At the SevenNet-0 (machine-learned potential) level, Ca4PbO5 (I4) (remark: without LO-TO splitting) shows a highest phonon wavenumber at q = 0 (without LO–TO splitting) of 395 cm-1.